DFT results

1. In3Ga2PAs4 in Imm2: DFT (LDA) (remark: doubtful: it includes the strain energy of another functional's geometry) E_form -0.2 eV/atom